Computed values

FeNi<sub>4</sub> (I4/m) by r²SCAN → isotropic aggregate V<sub>P</sub> 6.137 km/s, S-wave velocity of the polycrystalline material 3.259 km/s, elastic Debye temperature θ<sub>D</sub> 490.7 K